C₁₀H₁₃CuN₃O₆ (space group P1̄, triclinic) was studied in r2SCAN+rVV10 shifted to the HSE06 gap, where its refractive index at 589 nm in a direction 14° from the b axis equals 1.52, its refractive index at 589 nm in a direction 34° from the a axis equals 1.78 and its refractive index at 29° from [001] at a wavelength of 589 nm equals 1.98.